## Pt in place of Co at the interface of CoSi2(001) on Si(001), with half a plane of Co, 1.69×10¹⁴ per cm²
r2SCAN meta-GGA results
remark: the contact is strongly strained; an idealized interface; this method failed its lab check
site energy w.r.t. the main interface site (substitutional, bulk-like Si): 1.94 eV
E(Co site, 1st atomic layer of CoSi$_2$) − E(main interface site): 0.00 eV
relative energy ΔE at the substitutional Co site in the third atomic layer of CoSi$_2$ (main interface site taken as zero): 0.26 eV
energy at the Co site in bulk CoSi$_2$ relative to the main interface site: 0.17 eV